{"formula": "C₄H₃FN₂O₂", "sg": "P2₁/c, no. 14", "xc": "r²SCAN+rVV10", "electron density of states mass [m_e]": 5.9, "effective density of conduction states at 300 K [per cm³]": 3.6e+20, "distance to the next conduction band [eV]": 0.00, "hole mass [m_e]": 13, "hole density of states mass [m_e]": 15, "effective density of valence states at 300 K [per cm³]": 1.4e+21}